DFT results

ErPO4 (I41/amd) / r²SCANh / volume of the conventional unit cell: 277.2 Å³ / number of formula units Z: 4 / volume per atom: 11.55 Å³